DFT results

1. In6Sb3Te2Se in C2/m: MACE-MPA-0 (machine-learned potential) unit-cell volume 690.6 Å³, number of formula units Z 2
2. Ta5Ni2Ge3 in Cmc21: r²SCAN unit cell volume (40 atoms) 617.2 Å³